Re1 Ta1 Ti4 (space group #123) by PBEsol+DMFT at 600 K with a fixed double counting → magnetic-ion character at the poorer band edge in DMFT, set to 0 if gapless or if a wide band determines the gap 0.00 %
Al1 B2 Mn1 Ru4 (space group #166), double counting: fixed, kelvin: 600 by r²SCAN+DMFT at 600 K with a fixed double counting → magnetic-ion character at the poorer band edge in DMFT, set to 0 if gapless or if a wide band determines the gap 0.00 %